1. C16N32SnZn15 (space group #5): r²SCANh volume of the conventional unit cell 1684 Å³, number of atoms in the cell 128
2. GaO6OsSr (space group #149): r2SCAN volume of the conventional unit cell (9 atoms) 122.0 Å³
3. GeSi4 (space group #141): r²SCAN+SOC volume of the conventional unit cell 412.2 Å³, number of atoms in the cell 20
4. InN3ScY (space group #12): PBEsol volume of the conventional unit cell (Z = 4) 305.5 Å³
5. GeMnO6Te (space group #14): r²SCAN+U+rVV10 volume of the conventional unit cell 398.2 Å³, number of atoms in the cell 36, volume per atom 11.06 Å³
6. NbSSe5Sn2 (space group #8): r²SCAN+D3(BJ) volume of the conventional unit cell 454.4 Å³, number of formula units Z 2, volume per atom 25.24 Å³
7. B4PAsSb2 (space group R3m): PBEsol volume of the conventional unit cell (hexagonal axes, Z = 3) 363.7 Å³
8. NbS2Se2Sn (space group #164): r²SCAN+D3(BJ) volume of the conventional unit cell 134.2 Å³, number of formula units Z 1
9. BiPb2TaO6 (space group Fm-3m): PBE volume of the conventional unit cell (40 atoms) 635.9 Å³
10. Hf3MgN5Na (space group #8): r2SCAN volume of the conventional unit cell 234.4 Å³, number of formula units Z 2
11. In4SSe3 (space group #156): PET-OMat-S+D3(BJ) (machine-learned potential) volume of the conventional unit cell 229.4 Å³, number of formula units Z 1
12. Mg2SiSe4 (space group Fd-3m): LDA volume of the conventional unit cell (56 atoms) 1212 Å³
13. IrNi2Si6 (space group #139): MACE-MPA-0 (machine-learned potential) volume of the conventional unit cell (18 atoms) 254.9 Å³, volume per atom 14.16 Å³
14. Cu2NiTa (space group #99): r²SCAN+rVV10 volume of the conventional unit cell 50.61 Å³, number of atoms in the cell 4
15. BaIn2Mg2N4 (space group #12): r2SCAN volume of the conventional unit cell (Z = 6) 834.8 Å³, volume per atom 15.46 Å³
16. O32Ti13Zn6 (space group #10): HSE06 volume of the conventional unit cell 549.3 Å³, number of formula units Z 1